1. orthorhombic Cd2In9Na3 (#71), (001) slab: r2SCAN+rVV10 γ_surf 0.7 J m⁻²
2. MgCdZn2Te4 (I-42m): r2SCAN and r2SCAN+rVV10 n_o 2.630, index of refraction for c-polarized light 2.624
3. film of CuS on InAs(001): r2SCAN with HSE06 band edges (remark: this method failed its lab check) hole barrier height 0.67 eV
4. stibiocolumbite (NbO4Sb), Sn(Sb) defect: r2SCAN with HSE06 band edges (remark: further charges may be stable) zero-phonon transition energy for electron capture by the q = 0 defect 2.35 eV, lattice relaxation energy for electron capture by the 0 charge state 1.00 eV, average phonon energy for electron capture in charge state 0 56 meV, lower-bound Huang-Rhys factor for capture of an electron by the defect with charge 0 17.8, classical electron capture barrier ΔE_b (initial charge 0) 0.45 eV, vertical emission energy for radiative electron capture by the 0 state 1.35 eV
5. monoclinic BiMg2P3Si2 (#5): r2SCAN+D4 atomic volume 23 A^3/atom
6. YAcPuO6 (P-31c): r2SCAN+U hull distance 105 meV/atom, D_calc 7.29 g/cm^3
7. orthorhombic CuLiS4U (#44): DFT-r2SCAN hull distance 87 meV/atom, cohesive energy E_c 4.39 eV per atom, D_calc 4.98 g/cm^3, formation enthalpy with spin-orbit coupling -1.155 eV per atom
8. trigonal S7SeTi2W2 (#156): r2SCAN+D3(BJ) (remark: without LO-TO splitting) ω_max(Γ) 427 cm⁻¹
9. monoclinic NaO12Pu3Rb4 (#12): r2SCAN+U number of 4p electrons per rubidium atom in filled states 5.9, barycentre of the filled part of the Rb 4p band referenced to the valence band edge E_v -9.34 eV, number of 6d electrons per plutonium atom in filled states 1.7, barycentre of the filled part of the Pu 6d band referenced to the valence band edge E_v -3.62 eV, number of 5f electrons per plutonium atom in filled states 4.8, barycentre of the filled part of the Pu 5f band referenced to the valence band edge E_v -2.23 eV
10. Ag7CuF12 (R-3): DFT-r2SCAN E_f -1.3 eV per atom
11. triclinic C11H10N2O3 (#2): r2SCAN+rVV10 mean atoms-in-molecules (AIM) charge on C 0.18 e, mean atoms-in-molecules (AIM) charge on H 0.09 e, mean atoms-in-molecules (AIM) charge on O -0.74 e, mean atoms-in-molecules (AIM) charge on N -0.37 e
12. hexagonal CaNi6P4 (#187): DFT-r2SCAN interband ε_2 at 3 eV 9.6, interband ε_2 at 5 eV 7.4
13. Sr4Te2SeS (P2/m): r2SCAN+rVV10 single-crystal elastic constant C44 36.1 GPa, single-crystal elastic constant C55 36.1 GPa, single-crystal elastic constant C66 27.3 GPa, single-crystal elastic constant C15 -10.5 GPa, single-crystal elastic constant C25 10.5 GPa, single-crystal elastic constant C35 0.0 GPa
14. monoclinic tellurium disulfide (#5): r2SCAN+rVV10 single-crystal elastic constant C11 16.7 GPa, single-crystal elastic constant C12 9.6 GPa, single-crystal elastic constant C13 16.6 GPa, single-crystal elastic constant C22 22.1 GPa, single-crystal elastic constant C23 18.1 GPa, single-crystal elastic constant C33 85.0 GPa
15. RbBiS2 (R-3m), (10-14) surface: r2SCAN+rVV10 γ_surf 0.3 J m⁻²
16. amorphous Sn75In16Zn9 oxide: r2SCAN+rVV10 (remark: a learned potential made the glass) vibrational specific heat (harmonic, T = 500 K) 0.443 J/(g K), vibrational specific heat (harmonic, T = 600 K) 0.458 J/(g K)
17. rhombohedral Au6RhZn12 (#166): DFT-r2SCAN atomic volume 16 A^3/atom
18. monoclinic BiGaO6Sr2 (#14): DFT-r2SCAN elastic shear modulus 69.8 GPa, modulus of elasticity 180 GPa, Poisson's ratio 0.29, D_calc 7.00 g/cm^3, bulk modulus B 145 GPa, A_U 0.23
19. kröhnkite-type Na2Fe(SO4)2·2H2O: r2SCAN+U hull distance 0.0 meV/atom, D_calc 2.83 g/cm^3
20. monoclinic Ni2Sn4Sr3 (#12), 119Sn Mössbauer resonance: DFT-r2SCAN average isomer shift relative to CaSnO3 or SnO2 2.02 mm/s
21. V3O7(OH) (P21/m): r2SCAN+rVV10 density of states effective mass of holes 7.3 m0, hole effective density of states (Nv) at room temperature 4.9e+20 cm^-3, ΔE(VB1–VB2) 0.00 eV
22. tetragonal Pd4S(001) deposited on 413 MAX phase AlTi4N3(0001): r2SCAN+rVV10 interface separation energy 5.12 J m⁻², smallest cross-interface atomic separation 2.53 angstrom, Φ(Pd4S) − Φ(AlTi4N3) -0.211 eV
23. orthorhombic Ga2Ge2Ta (#62): DFT-r2SCAN net magnetic moment μ 0.0 Bohr magnetons per atom
24. tetradymite-type Hf2PTe2 (#166): DFT-r2SCAN plasma energy ħω_p 3.8 eV, ⟨v_F²⟩^(1/2) 0.70 ×10⁶ m/s, D(E_F) including both spins 0.29 per eV per atom, total e–ph coupling constant 0.38, transport electron-phonon coupling constant 0.53, phonon energy at which the cumulative transport electron-phonon coupling reaches half its total 11 meV
25. monoclinic AlCa3N3 (#14), N(i) defect: r2SCAN with HSE06 band edges (remark: further charges may be stable) PL band width W(300 K) for electron capture by the 0 state 0.64 eV
26. 1T-tantalum ditelluride (#164), 2D slab, 4 ML: r2SCAN+D3(BJ) electronic DOS in a window of about ±0.2 eV centered on the Fermi energy 0.589 states/eV per atom
27. CsMoF6 (Immm): r2SCAN+U electron effective mass 42.00 m0
28. BaNi2F6 (P-31m): r2SCAN+U wavenumber of the strongest IR band 357 cm⁻¹, I_IR of the most intense line 1039 km/mol per formula unit, ΣI_IR/V (all modes) 13.44 km/mol per Å³, strongest IR peak intensity normalized to the sum of all IR intensities 57 %, highest zone-centre vibrational wavenumber excluding the longitudinal-optical (LO) shift 459 cm⁻¹
29. BaCaLa2Pt (P4/mmm): DFT-r2SCAN magnitude of the Ca quadrupole coupling constant 6.25 MHz, highest ν_NQR(Ca) 1.34 MHz, electric field gradient (EFG) V_zz at lanthanum nuclei -11.2 ×10²¹ V/m², magnitude of the La quadrupole coupling constant 55.6 MHz, highest ν_NQR(La) 11.8 MHz
30. orthorhombic AsRh5Ti2 (#55): DFT-r2SCAN density of states at the Fermi level 0.11 per eV per atom
31. monoclinic Fe2Ga3N5 (#5): DFT-r2SCAN D_calc 5.71 g/cm^3, cohesive energy E_c 4.57 eV per atom
32. α-NiO6PbSe2: r2SCAN+U hull distance 0.0 meV/atom, D_calc 6.27 g/cm^3, formation enthalpy with spin-orbit coupling -1.119 eV per atom; vs observed: NiO6PbSe2 (β, orthorhombic): density = 5.996 g/cm³ (single crystal, calculated from X-ray cell)